First-principles data

CrFeIr2 (P4/mmm) by r2SCAN → interband ε2 averaged over 800–2500 nm 44
HgTl2SnBr4 (C2/m) by HSE06 → calculated band gap Eg 1.94 eV
MgScRhPd (F-43m), (110) slab, 6.7 Å film by HISS → calculated band gap Eg 0.00 eV
Ti3Pd4Al2 (C2/m) by r2SCAN → mean Bader charge on titanium atoms 1.26 e, mean Bader charge on palladium atoms -1.52 e, mean Bader charge on aluminum atoms 1.16 e
Ni5Ru (Cmmm), 99Ru Mössbauer spectrum by r2SCAN → Ru isomer shift δ (vs. Ru metal) -0.06 mm/s, electric quadrupole interaction parameter eQV_zz for ruthenium 0.02 mm/s, Vzz(Ru) 0.28 ×10²¹ V/m², EFG asymmetry parameter η at the Ru site 0.82
Cr2(CO3)3 (P-3c1) by r2SCAN+U+rVV10 → net spin moment 0.00 Bohr magnetons per atom
MgZrRh (P4/nmm), (100) slab, 13.0 Å film by r2SCAN-L → near-Fermi-level density of states (DOS, window half-width ≈ 0.2 eV) 0.652 states/eV per atom
K6TeCl4 (Cmcm) by r2SCAN+rVV10 → convex hull distance ΔE_hull 37 meV/atom, cohesion energy 3.16 eV per atom, crystallographic density Dx 2.26 g cm⁻³, formation energy per atom including spin-orbit coupling -1.955 eV per atom
Ta2O5 (Cmmm) by HSE06 → calculated band gap Eg 3.69 eV; vs experiment: Ta2O5 (phase not stated): band gap = 4.0 eV
Sc2ZrNbO (P4/mmm) by r2SCAN → unscreened free-carrier plasma energy ħω_p 3.99 eV, minimum unscreened plasma energy over polarizations 3.41 eV, first (lowest) plasmon energy 8.99 eV, LSPR quality factor −ε′/ε″ (λ = 633 nm) 0.19, solar absorptance at zero transmittance 40 %, daylight transmittance of a 10 nm film 24 %
BaAg2In4 (Cmmm) by r2SCAN → nearest-neighbour Ag–Ag distance 2.75 Å, closest Ag–In contact distance 2.89 Å, closest Ba–Ag contact distance 3.63 Å
TaN(10-10) (P-6m2)/CrSi2(10-10) (P6222) by r2SCAN+rVV10 → shortest nearest-neighbor distance across the interface 1.78 Å
La3PuO7 (Cmcm) by HSE06 → calculated minimum direct band gap 3.05 eV
Pd2PtSn (F-43m) by r2SCAN → free-carrier plasma frequency 7.08 eV, RMS Fermi velocity 8.79 ×10⁵ m/s, ρ·λ 8.64 ×10⁻¹⁶ Ω m²
AcPdSi3 (I4mm) by r2SCAN → closest Pd–Si contact distance 2.47 Å, closest Ac–Si contact distance 3.26 Å
ZrAuZn (P63/mmc) by r2SCAN → EFG asymmetry parameter η at the Zr site 0.00, Vzz(Zn) 6.63 ×10²¹ V/m², EFG asymmetry parameter η at the Zn site 0.00